Within GGA-PBEsol, CsSrAs (space group P4/nmm) (remark: doubtful) is found to have a mean high-frequency relative permittivity of 6.374 and a n∞ (orientational average) of 2.525.

The Va(Sc) defect in Sc6TeO12 (space group R-3) (in the growth that favours it most) was studied in r2SCAN with HSE06 band edges (remark: further charges may be stable), where its defect formation energy at mid-gap equals 3.00 eV.

ZnAlPS (space group R3m) was studied in r²SCAN (remark: signs depend on the cell's orientation), where its optical-phonon contribution to the Pockels tensor element r33 equals 0.28 pm/V, its optical-phonon contribution to the Pockels tensor element r22 equals 0.02 pm/V, its optical-phonon contribution to the Pockels tensor element r51 equals 0.10 pm/V and its optical-phonon contribution to the Pockels tensor element r13 equals 0.02 pm/V.

Within r²SCAN, YScO2S (space group P4mm) is found to have a shear modulus μ of 38.7 GPa, a Young modulus of 104 GPa, a Poisson ratio of 0.34, a theoretical density of 3.86 g/cc, a K of 106 GPa and a universal anisotropy index A^U of 2.9.

CaV2Ir2 (space group I4/mmm) was studied in r²SCAN (remark: metallic, and in good metals electrons carry most of the heat), where its K/μ equals 2.63, its longitudinal sound velocity vL equals 4.80 km s⁻¹, its transverse sound velocity equals 2.41 km s⁻¹, its vm equals 2.70 km s⁻¹, its Debye temperature θD equals 306 K and its κph,min equals 0.77 W m-1 K-1.

CsTaI6 (space group C2/c) was studied in r2SCAN shifted to the HSE06 gap with spin–orbit coupling, where its calculated absorption onset relative to the band gap equals 0.09 eV, its optical absorption edge at 10 μm⁻¹ (direct transitions only) equals 1.70 eV, its α_direct at λ = 589 nm equals 28 per μm and its ideal PCE at 0.5 μm absorber thickness (direct transitions only) equals 31.0 %.

Within r²SCAN, Sc5RhPt2 (space group Pbam) is found to have a Vzz(Rh) of -18.6 ×10²¹ V/m² and an asymmetry parameter η of the Rh EFG tensor of 0.52.

YScAsTe (space group R3m) was studied in r²SCAN, where its electrical resistivity at 300 K equals 47.1 micro-ohm cm.

Within HSE, AlGaNAs (space group Pmm2) (Pmm2 order with 22% unlike pairs) is found to have a calculated band gap Eg of 0.00 eV.

Within r2SCAN+rVV10, TlGaCl6 (space group P2_12_12) is found to have a volume per atom of 29.1 Å^3/atom.

Within r²SCAN, Ti6ZnAl (space group P4/mmm) is found to have a spectral width of the hyperbolic regime of 0.00 eV and an interband ε2 averaged over 800–2500 nm of 48.

TaMnFeGa (space group F-43m) was studied in r2SCAN with spin–orbit coupling, where its orbital moment of Ta for a-axis magnetisation equals -0.044 Bohr magnetons, its orbital moment of Fe for a-axis magnetisation equals 0.073 Bohr magnetons and its orbital moment of Ga for a-axis magnetisation equals 0.003 Bohr magnetons.